rhombohedral Sc4AuZnGa2 (#166), Li incorporated on the Zn sublattice, 1-in-4 replacement by PBEsol → ΔE_sub 0.4 eV
hexagonal Rh2Al5 (#194), Cd incorporated on the Al sublattice (next to 6 Al and 6 Rh), 1-in-20 replacement by r2SCAN → ΔE_sub 1.9 eV
Ba2Cu2Cd2S5 (C2/m), Ni substituting for Cu, 1 in 6 by PET-OMat-S (machine-learned potential) → ΔE_sub 0.6 eV
D019 MoIr3, In incorporated on the Ir sublattice, 1-in-18 replacement by PBEsol → ΔE_sub 1.8 eV
CrB-type nickel monoboride, S incorporated on the B sublattice, 1-in-12 replacement by PBEsol → ΔE_sub 2.8 eV
trigonal ordered Cd0.5Hg0.5Te (#152), In incorporated on the Hg sublattice, 1-in-9 replacement by r2SCAN → ΔE_sub 0.2 eV
In3Ga2AlAs6 (P1), P substituting for As (site 1 of 3), 1 in 18 by LDA (remark: doubtful: it includes the strain energy of another functional's geometry) → ΔE_sub -0.1 eV
monoclinic TaWS2Se2 (#6), Cl incorporated on the Se sublattice (site 1 of 4), 1-in-8 replacement by LDA (remark: doubtful: it includes the strain energy of another functional's geometry) → ΔE_sub -0.4 eV
cubic TiTaWMo (#216), Cr incorporated on the Mo sublattice, 1-in-8 replacement by PBEsol → ΔE_sub 0.5 eV
orthorhombic ZrCo6Ge6 (#71), Si incorporated on the Ge sublattice (site 3 of 3), 1-in-12 replacement by r2SCAN+SOC (remark: doubtful: it includes the strain energy of another functional's geometry) → ΔE_sub -0.7 eV
RuZn6 (Fm-3m), In substituting for Zn, 1 in 24 by r2SCAN+SOC (remark: doubtful: it includes the strain energy of another functional's geometry) → ΔE_sub 0.7 eV
La4InTe3 (I4/mmm), Zn substituting for In, 1 in 4 by HSE06 → ΔE_sub 0.8 eV